Calculated properties

r2SCAN+rVV10 run on NdHoCl3 in C2/m finished: energy spacing of the two uppermost valence bands = 0.14 eV
r2SCAN+rVV10 run on CsHgBr2F in P21/m finished: energy spacing of the two uppermost valence bands = 0.14 eV
r2SCAN+rVV10 run on SrTe3 in P-421m finished: energy spacing of the two uppermost valence bands = 0.45 eV
DFT-r2SCAN run on Mg2OS in Pmmn finished: energy spacing of the two uppermost valence bands = 0.36 eV
r2SCAN+rVV10 run on RbAsSe2 in C2/c finished: energy spacing of the two uppermost valence bands = 0.01 eV
DFT-r2SCAN run on CuNbS2 in P63/mmc finished: energy spacing of the two uppermost valence bands = 0.00 eV
DFT-r2SCAN run on SrBi2PdO6 in R3 finished: energy spacing of the two uppermost valence bands = 0.27 eV
r2SCAN+rVV10 run on Dy4Te3S4 in C2/m finished: energy spacing of the two uppermost valence bands = 0.18 eV
r2SCAN+rVV10 run on C20H28Na2O26Zn in C2/m finished: energy spacing of the two uppermost valence bands = 0.00 eV
r2SCAN+rVV10 run on Rb5I3Br2 in C2/m finished: energy spacing of the two uppermost valence bands = 0.00 eV
DFT-r2SCAN run on SrP3N6H in P21/c finished: energy spacing of the two uppermost valence bands = 0.00 eV
r2SCAN+rVV10 run on Rb4AsH in C2/c finished: energy spacing of the two uppermost valence bands = 0.00 eV
DFT-r2SCAN run on Li4GaF7 in F-43m finished: energy spacing of the two uppermost valence bands = 0.00 eV
r2SCAN+rVV10 run on C11H8FN3O in Pc finished: energy spacing of the two uppermost valence bands = 0.00 eV